Calculated properties

- tetragonal Al8ZnAs9 (space group I-4m2): r2SCAN unit cell volume (36 atoms) 822.2 Å³, volume per atom 22.84 Å³
- orthorhombic cadmium metaniobate (CdNb2O6) (space group Amm2): r2SCAN unit cell volume (Z = 2) 352.5 Å³